Calculated properties

- Co₄Ir₅ in I4/mmm: r²SCAN with spin–orbit coupling Co orbital magnetic moment (spin quantization axis along [110]) 0.061 μ_B
- Zr₂NbAl in Cmcm: r²SCAN ρλ along the worst axis 20.9 ×10⁻¹⁶ Ω m²
- ScTaO₄ (scandium tantalate) in C2/c, electrons: HSE06 with spin–orbit coupling highest power factor normalised by the relaxation time at 300 K 13 ×10¹⁰ W/(m K² s), highest power factor normalised by the relaxation time at 600 K 36 ×10¹⁰ W/(m K² s), highest power factor normalised by the relaxation time at 900 K 48 ×10¹⁰ W/(m K² s)
- NaPr₂(SO₄)₂F₃ in C2/c, at 300 K: r²SCAN κ_L along a 1.4 W m-1 K-1, lattice thermal conductivity along the b axis 1.7 W m-1 K-1, lattice thermal conductivity along the c axis 2.0 W m-1 K-1
- tetragonal MoSi₂(101)/orthorhombic LaAsTe(001): r²SCAN+rVV10 with HSE06 band edges (remark: this method failed a lab check: a barrier's change between two metals on one substrate) n-SBH 0.0347 eV
- ScZrAl₁₉B₄₂ in Pm: r²SCAN computed bandgap 0.00 eV
- K₄LiSn₂N₃ in C2/c: r²SCAN density 2.49 g/cm³, energy above the convex hull of competing phases 46 meV/atom, cohesive energy 2.83 eV per atom
- V8O in P42/mnm: HSE06 V/N 12.6 Å3/atom